Crystal & Space group & Functional & Result \\
\hline
GaLaOS2 & No. 29 & r2SCAN & volume of the conventional unit cell 403.8 Å³; number of formula units Z 4 \\
SnRb2Cl4I2 & No. 139 & r2SCAN & volume of the conventional unit cell 625.0 Å³; number of formula units Z 2; volume per atom 34.72 Å³ \\
Ni4PdCoPt2Si4 & No. 42 & PET-OMAD-S (machine-learned potential) & volume of the conventional unit cell 580.0 Å³; number of formula units Z 4 \\
SiC & No. 65 & r2SCAN+D3(BJ) & volume of the conventional unit cell 114.6 Å³; number of atoms in the cell 8; volume per atom 14.32 Å³ \\
NbMo2C & Cmcm & r2SCAN & volume of the conventional unit cell (Z = 4) 212.5 Å³ \\
MoNbZrN5 & No. 36 & r2SCAN & volume of the conventional unit cell (Z = 4) 423.0 Å³; volume per atom 13.22 Å³ \\
CsCl-type PdZr & - & r2SCAN+rVV10 & volume of the conventional unit cell (2 atoms) 36.80 Å³ \\
Au3ZrSr2Sb4 & No. 115 & optPBE-vdW & volume of the conventional unit cell (10 atoms) 270.8 Å³ \\
CuPt & No. 129 & optB88-vdW & volume of the conventional unit cell (Z = 2) 55.43 Å³; volume per atom 13.86 Å³ \\
IrRhLi2 & No. 187 & r2SCAN & volume of the conventional unit cell 52.76 Å³; number of atoms in the cell 4; volume per atom 13.19 Å³ \\
TiO2 & No. 62 & PBEsol & volume of the conventional unit cell 198.5 Å³; number of atoms in the cell 12 \\
HfZr3N4 & Fmmm & PBE & volume of the conventional unit cell (32 atoms) 384.6 Å³ \\
TaCo2Si2 & No. 139 & r2SCAN+SOC & volume of the conventional unit cell 124.5 Å³; number of atoms in the cell 10 \\
Sc2PdAl & P4/mmm & r2SCAN & volume of the conventional unit cell 74.60 Å³; number of atoms in the cell 4; volume per atom 18.65 Å³ \\
SnLi8O6 & No. 148 & PBEsol & volume of the conventional unit cell (hexagonal axes) 393.9 Å³; number of atoms in the cell 45; volume per atom 8.752 Å³ \\
FeRuLaSi2 & No. 119 & PBEsol & volume of the conventional unit cell 166.0 Å³; number of atoms in the cell 10 \\
InNaTe2 & No. 115 & PET-MAD-S 1.6 (machine-learned potential) & volume of the conventional unit cell 151.6 Å³; number of atoms in the cell 4 \\
WTa7 & No. 229 & EAM (force field) & volume of the conventional unit cell (16 atoms) 282.7 Å³ \\
C8H20Cu2I2N4S4 & No. 2 & PET-OMat-S+D3(BJ) (machine-learned potential) & volume of the conventional unit cell (Z = 1) 472.6 Å³ \\
NbW3Se6Te2 & Pm & PBE+D3(BJ) & volume of the conventional unit cell (12 atoms) 255.2 Å³ \\
Ga4Ba3Ge2 & No. 12 & MACE-MPA-0 (machine-learned potential) & volume of the conventional unit cell (Z = 2) 508.3 Å³ \\
Ba2ZnCuAl6 & R-3m & HSE06 & volume of the conventional unit cell (hexagonal axes, 30 atoms) 706.3 Å³ \\
Pd72Si23As & No. 1 & r2SCAN & volume of the conventional unit cell (Z = 1) 1398 Å³ \\
KCrF3 & Pm-3m & r2SCAN & volume of the conventional unit cell 70.65 Å³; number of atoms in the cell 5; volume per atom 14.13 Å³ \\
GaLa2Te & No. 63 & AM05 & volume of the conventional unit cell 487.6 Å³; number of formula units Z 4; volume per atom 30.47 Å³ \\
ZrS2Br2 & No. 12 & r2SCAN+rVV10 & volume of the conventional unit cell 526.6 Å³; number of atoms in the cell 20 \\
Co2AsO6 & No. 136 & PBE & volume of the conventional unit cell (Z = 2) 163.6 Å³ \\
alpha-quartz SiO2 & No. 154 & BKS (force field) & volume of the conventional unit cell 114.5 Å³; number of atoms in the cell 9; volume per atom 12.72 Å³ \\
Tb2O2Se & No. 139 & SevenNet-l3i5 (machine-learned potential) & volume of the conventional unit cell 181.5 Å³; number of atoms in the cell 10; volume per atom 18.15 Å³ \\
CdHgK & No. 62 & r2SCAN & volume of the conventional unit cell 370.1 Å³; number of formula units Z 4 \\
Sr3V2O8 & R-3m & HSE06 & volume of the conventional unit cell (hexagonal axes) 553.1 Å³; number of atoms in the cell 39 \\
cubic perovskite SrCoO3 & Pm-3m & r2SCAN+U & volume of the conventional unit cell 55.95 Å³; number of atoms in the cell 5; volume per atom 11.19 Å³ \\